Calculated properties

| Compound | Symmetry | Theory | Remark | Total magnetic moment [μB per formula unit] |
|---|---|---|---|---|
| Sn2CaSrN4 | R-3m, No. 166 | r2SCAN+rVV10 | - | 0.00 |
| TlNi2GeO7As | R-3, No. 148 | r2SCAN+U | - | 0.00 |
| Pt4Rh3Ru3Ge2 | P3m1, No. 156 | r2SCAN+rVV10 | the magnetic order is undecided | 2.05 |
| AgBeF5 | P4/n | DFT-r2SCAN | - | 0.00 |